According to rVV10, tetragonal CdSn₃O₄ [I4mm] (remark: doubtful: the cell is unstable against strain in DFT) has an elastic constant C11 of 133.3 GPa, an elastic constant C12 of -0.22 GPa, an elastic constant C13 of 11.55 GPa, an elastic constant C33 of 39.09 GPa and an elastic constant C44 of -34.69 GPa.